Formula, Symmetry, System, Method, Remark, Result, measured
rock-salt CsF, Fm-3m, -, BLYP, -, C33 33.4 GPa; C44 8.3 GPa; C66 8.3 GPa, C44 = 7.58 GPa (rocksalt)
"body-centered cubic Nb(110)/antifluorite Na2O(110) stack, fit 3", -, -, r2SCAN+rVV10, -, smallest cross-interface atomic separation 2.04 Å; dipole-induced potential shift at the interface 3.37 eV, -
rhombohedral Pd3S2, R32, -, r²SCAN, -, C11 164 GPa; C12 106 GPa; C13 73.9 GPa; C33 183 GPa; C44 32.3 GPa; C14 6.8 GPa, -
monoclinic Pd8P2S, C2/m, -, r²SCAN, -, reflectivity at 450 nm 47 %; reflectivity at 550 nm 47 %; reflectivity at 633 nm 51 %; reflectivity at 650 nm 52 %, -
monoclinic C4H6O7Sr, P2_1, -, r2SCAN+rVV10, -, lattice vibrational free energy at 50 K 180 meV per atom; lattice vibrational free energy at 100 K 179 meV per atom; lattice vibrational free energy at 200 K 172 meV per atom; lattice vibrational free energy at 298 K 161 meV per atom; lattice vibrational free energy at 600 K 103 meV per atom; lattice vibrational free energy at 1000 K -15 meV per atom, -
monoclinic BaGdF5, C2/c, -, r²SCAN, -, specific heat cv at 298 K 0.402 J g⁻¹ K⁻¹, -
tetragonal Co2MoGa, P4/mmm, -, r²SCAN, -, Co 3d orbital occupancy per atom 7.8; occupied Co 3d band centre relative to EF -2.58 eV; Mo 4d orbital occupancy per atom 5.3; occupied Mo 4d band centre relative to EF -3.00 eV; Ga 4s orbital occupancy per atom 1.1; occupied Ga 4s band centre relative to EF -7.92 eV, -
cubic CoAlSb, F-43m, -, optPBE-vdW, without LO-TO splitting, highest Γ-point phonon frequency 243 cm^-1, -
CaBi2O6, P42/mnm, at 300 K, r²SCAN, -, third-order anharmonic force in classically sampled thermal configurations as a percent of the harmonic force 17; four-phonon percentage of the total scattering rate of heat-carrying phonons 11; percentage contribution of tunneling to thermal conductivity 3, -
tetragonal Ca4Sb2N, I4/mmm, -, r2SCAN+rVV10, -, Sb 5s orbital occupancy per atom 1.8; occupied Sb 5s band centre relative to EF -7.99 eV; Sb 5p orbital occupancy per atom 4.8; occupied Sb 5p band centre relative to EF -1.00 eV; N 2p orbital occupancy per atom 4.8; occupied N 2p band centre relative to EF -1.18 eV, -
orthorhombic Sc6CoPt5, Cmmm, -, r²SCAN, -, nearest-neighbour Sc–Pt distance 2.78 Å; nearest-neighbour Sc–Co distance 2.81 Å, -
tetragonal BaRh2SnSb, P4/nmm, -, r²SCAN, -, N(EF) 0.75 per eV per atom, -
orthorhombic NbGaGe(110), Fdd2, -, r²SCAN, -, γ_surf 1.66 J m-2, -
TiNb5Ni9, Cm, -, PET-OMat-S (machine-learned potential), -, bulk modulus B0 183 GPa, -
orthorhombic LiSi2N3, Cmc2_1, "native nitrogen interstitial, at the allowed chemical potentials that minimize its formation energy", r2SCAN with HSE06 band edges, -, defect formation energy with EF halfway between the VBM and CBM 5.74 eV, -
orthorhombic K3Gd(BO3)2, Pnnm, -, r²SCAN, -, energy above the convex hull 0.0 meV per atom; E_coh per atom 5.67 eV/atom; ρ 3.61 g/cm³, -